LaPdCu<sub>2</sub>Ga<sub>2</sub> (Cmmm); r2SCAN meta-GGA; ħω_p: 4.99 eV; √⟨v_F²⟩: 5.59 ×10⁵ m/s; product of electrical resistivity ρ and carrier mean free path λ: 11.8 ×10⁻¹⁶ Ω m²; minimum unscreened plasma frequency: 4.03 eV; max. plasma freq.: 6.13 eV; electrical resistivity times electron mean free path (ρ·λ) for transport along the best axis: 8.49 ×10⁻¹⁶ Ω m²
Hf<sub>3</sub>Zr<sub>2</sub>Al (Cmmm); r2SCAN meta-GGA; ħω_p: 3.29 eV; √⟨v_F²⟩: 3.06 ×10⁵ m/s; product of electrical resistivity ρ and carrier mean free path λ: 14.7 ×10⁻¹⁶ Ω m²; minimum unscreened plasma frequency: 3.01 eV; max. plasma freq.: 3.49 eV; electrical resistivity times electron mean free path (ρ·λ) for transport along the best axis: 12.3 ×10⁻¹⁶ Ω m²
Ti5H6 (Immm); r2SCAN meta-GGA; ħω_p: 2.75 eV; √⟨v_F²⟩: 2.53 ×10⁵ m/s; product of electrical resistivity ρ and carrier mean free path λ: 17.8 ×10⁻¹⁶ Ω m²; minimum unscreened plasma frequency: 1.84 eV; max. plasma freq.: 3.47 eV; electrical resistivity times electron mean free path (ρ·λ) for transport along the best axis: 11.6 ×10⁻¹⁶ Ω m²
La<sub>2</sub>IrPt<sub>3</sub>Ga<sub>4</sub> (P-4m2); r2SCAN meta-GGA; ħω_p: 4.04 eV; √⟨v_F²⟩: 4.28 ×10⁵ m/s; product of electrical resistivity ρ and carrier mean free path λ: 14.2 ×10⁻¹⁶ Ω m²; minimum unscreened plasma frequency: 2.86 eV; max. plasma freq.: 4.52 eV; electrical resistivity times electron mean free path (ρ·λ) for transport along the best axis: 11.5 ×10⁻¹⁶ Ω m²
Ta<sub>2</sub>PdTe<sub>5</sub> (Cmcm); r²SCAN+rVV10; ħω_p: 0.86 eV; √⟨v_F²⟩: 2.57 ×10⁵ m/s; product of electrical resistivity ρ and carrier mean free path λ: 192 ×10⁻¹⁶ Ω m²; minimum unscreened plasma frequency: 0.51 eV; max. plasma freq.: 1.29 eV; electrical resistivity times electron mean free path (ρ·λ) for transport along the best axis: 97.0 ×10⁻¹⁶ Ω m²
CaNiCuGa (R3m); r2SCAN meta-GGA; ħω_p: 5.93 eV; √⟨v_F²⟩: 7.31 ×10⁵ m/s; product of electrical resistivity ρ and carrier mean free path λ: 10.8 ×10⁻¹⁶ Ω m²; minimum unscreened plasma frequency: 3.31 eV; max. plasma freq.: 6.87 eV; electrical resistivity times electron mean free path (ρ·λ) for transport along the best axis: 8.25 ×10⁻¹⁶ Ω m²
TiCr3Ge2C2 (P3m1); r2SCAN meta-GGA; ħω_p: 3.35 eV; √⟨v_F²⟩: 3.22 ×10⁵ m/s; product of electrical resistivity ρ and carrier mean free path λ: 16.4 ×10⁻¹⁶ Ω m²; minimum unscreened plasma frequency: 2.46 eV; max. plasma freq.: 3.72 eV; electrical resistivity times electron mean free path (ρ·λ) for transport along the best axis: 13.0 ×10⁻¹⁶ Ω m²
Pd<sub>5</sub>InAs (P4/mmm); r2SCAN meta-GGA; ħω_p: 3.28 eV; √⟨v_F²⟩: 6.70 ×10⁵ m/s; product of electrical resistivity ρ and carrier mean free path λ: 32.9 ×10⁻¹⁶ Ω m²; minimum unscreened plasma frequency: 3.09 eV; max. plasma freq.: 3.63 eV; electrical resistivity times electron mean free path (ρ·λ) for transport along the best axis: 25.6 ×10⁻¹⁶ Ω m²
La<sub>5</sub>RuIr<sub>2</sub> (Cm); r2SCAN meta-GGA; ħω_p: 2.48 eV; √⟨v_F²⟩: 4.00 ×10⁵ m/s; product of electrical resistivity ρ and carrier mean free path λ: 33.6 ×10⁻¹⁶ Ω m²; minimum unscreened plasma frequency: 2.09 eV; max. plasma freq.: 2.71 eV; electrical resistivity times electron mean free path (ρ·λ) for transport along the best axis: 29.2 ×10⁻¹⁶ Ω m²
Zr3Au2 (P4/mmm); r2SCAN meta-GGA; ħω_p: 4.00 eV; √⟨v_F²⟩: 3.82 ×10⁵ m/s; product of electrical resistivity ρ and carrier mean free path λ: 13.3 ×10⁻¹⁶ Ω m²; minimum unscreened plasma frequency: 2.98 eV; max. plasma freq.: 4.42 eV; electrical resistivity times electron mean free path (ρ·λ) for transport along the best axis: 10.7 ×10⁻¹⁶ Ω m²
Sr<sub>2</sub>Rh<sub>4</sub>GaSb<sub>3</sub> (P-4m2); r2SCAN meta-GGA; ħω_p: 3.47 eV; √⟨v_F²⟩: 3.85 ×10⁵ m/s; product of electrical resistivity ρ and carrier mean free path λ: 17.0 ×10⁻¹⁶ Ω m²; minimum unscreened plasma frequency: 2.80 eV; max. plasma freq.: 3.76 eV; electrical resistivity times electron mean free path (ρ·λ) for transport along the best axis: 14.3 ×10⁻¹⁶ Ω m²
Pd12Pt6Sn (R-3); r2SCAN meta-GGA; ħω_p: 3.07 eV; √⟨v_F²⟩: 1.94 ×10⁵ m/s; product of electrical resistivity ρ and carrier mean free path λ: 12.2 ×10⁻¹⁶ Ω m²; minimum unscreened plasma frequency: 3.01 eV; max. plasma freq.: 3.09 eV; electrical resistivity times electron mean free path (ρ·λ) for transport along the best axis: 12.2 ×10⁻¹⁶ Ω m²